optB86b-vdW gives monoclinic barium iodate (Ba(IO₃)₂) (Cm) a conventional cell volume of 342.0 Å³ and a number of atoms in the cell of 18.

r2SCAN meta-GGA gives W3Ru (Pm-3n) a unit cell volume of 123.5 Å³ and a number of formula units Z of 2.

r2SCAN meta-GGA gives orthorhombic Ca₃TaN₃ (Cmcm) a cell volume V (Z = 4) of 477.7 Å³.

AM05 gives GePb2C2Sn (I-4m2) a unit cell volume of 263.5 Å³ and a number of formula units Z of 2.